First-principles data

Al4NiMgO8 [R3m] by r2SCAN+U => total magnetic moment per atom 0.00 μ_B/atom
CoV2O6·2H2O [Pnma] by r2SCAN+U => total magnetic moment per atom 0.00 μ_B/atom
AlSrSi5O2N7 [P1] by r2SCAN+rVV10 => total magnetic moment per atom 0.00 μ_B/atom
FeMnGe [P-3m1] by r2SCAN meta-GGA => total magnetic moment per atom 0.56 μ_B/atom